Simulation summary

* Sc₂Se₂Te (space group Immm, No. 71), +0.5% (100) biaxial strain: HSE12 computed band gap 1.73 eV
* Rh₇B₃ (space group P6₃mc, No. 186): r²SCAN computed band gap 0.00 eV [measured: band gap 0 eV (metallic, no gap)]
* CaLuAuTe₃ (space group P2₁/m, No. 11): r2SCAN+rVV10 computed band gap 0.38 eV
* CsV₂AsO₈ (space group P3̄, No. 147): r²SCAN computed band gap 3.05 eV